First-principles data

| crystal | space group | method | result |
|---|---|---|---|
| Ni12CuB5 | Immm | DFT-r2SCAN | interband ε2 (3 eV) 10; interband ε2 (5 eV) 6.7 |
| palladium indium selenide (Pd3In2Se2) | R-3m | DFT-r2SCAN | interband ε2 (0.5 eV) 80; interband ε2 (0.75 eV) 35; interband ε2 (1 eV) 23; interband ε2 (1.25 eV) 15; interband ε2 (1.5 eV) 13; interband ε2 (2 eV) 12 |
| PdCu2Zn5 intermetallic | I4/mmm | DFT-r2SCAN | interband ε2 (3 eV) 9.2; interband ε2 (5 eV) 6.7 |
| Sr2RhInN | P4/mmm | DFT-r2SCAN | interband ε2 (0.5 eV) 32; interband ε2 (0.75 eV) 25; interband ε2 (1 eV) 28; interband ε2 (1.25 eV) 25; interband ε2 (1.5 eV) 16; interband ε2 (2 eV) 8.2 |
| Nb6Ir7Al16 intermetallic | Fm-3m | DFT-r2SCAN | interband ε2 (3 eV) 15; interband ε2 (5 eV) 8.7 |
| La2Pt3AuZn4 intermetallic | P-4m2 | DFT-r2SCAN | interband ε2 (0.5 eV) 82; interband ε2 (0.75 eV) 55; interband ε2 (1 eV) 35; interband ε2 (1.25 eV) 21; interband ε2 (1.5 eV) 19; interband ε2 (2 eV) 11 |
| CaRh2Al9 | P6/mmm | DFT-r2SCAN | interband ε2 (3 eV) 20; interband ε2 (5 eV) 6.5 |
| iridium germanide (IrGe2) | Cmce | DFT-r2SCAN | interband ε2 (3 eV) 14; interband ε2 (5 eV) 13 |
| La2Cu15Zn2 intermetallic | R-3m | DFT-r2SCAN | interband ε2 (0.5 eV) 144; interband ε2 (0.75 eV) 78; interband ε2 (1 eV) 55; interband ε2 (1.25 eV) 34; interband ε2 (1.5 eV) 21; interband ε2 (2 eV) 11 |
| SrCuAl intermetallic | P4/nmm | DFT-r2SCAN | interband ε2 (3 eV) 4.5; interband ε2 (5 eV) 4.4 |
| La2RhAgIn | P21/m | DFT-r2SCAN | interband ε2 (0.5 eV) 61; interband ε2 (0.75 eV) 52; interband ε2 (1 eV) 36; interband ε2 (1.25 eV) 27; interband ε2 (1.5 eV) 22; interband ε2 (2 eV) 18 |
| Ir2Al5 | Cccm | DFT-r2SCAN | interband ε2 (0.5 eV) 28; interband ε2 (0.75 eV) 24; interband ε2 (1 eV) 22; interband ε2 (1.25 eV) 19; interband ε2 (1.5 eV) 16; interband ε2 (2 eV) 17 |
| Ge3Pd4Si | Pm | DFT-r2SCAN | interband ε2 (0.5 eV) 51; interband ε2 (0.75 eV) 30; interband ε2 (1 eV) 26; interband ε2 (1.25 eV) 21; interband ε2 (1.5 eV) 20; interband ε2 (2 eV) 21 |
| LaIn3 | I4/mmm | DFT-r2SCAN | interband ε2 (0.5 eV) 102; interband ε2 (0.75 eV) 61; interband ε2 (1 eV) 45; interband ε2 (1.25 eV) 36; interband ε2 (1.5 eV) 38; interband ε2 (2 eV) 24 |
| lanthanum rhodium bromide (LaRhBr) | R-3m | r²SCAN+rVV10 | interband ε2 (0.5 eV) 0.02; interband ε2 (0.75 eV) 0.93; interband ε2 (1 eV) 5.0; interband ε2 (1.25 eV) 7.8; interband ε2 (1.5 eV) 14; interband ε2 (2 eV) 23 |
| Th7Co3 intermetallic | P63mc | DFT-r2SCAN | interband ε2 (3 eV) 17; interband ε2 (5 eV) 7.1 |